Simulation summary

crystal; space group; functional; net magnetic moment μ [μ_B/atom]
AuIn2; R-3m, #166; DFT (PBE); 0.00
Ba2GaSi3; P3m1, #156; DFT (r2SCAN); 0.00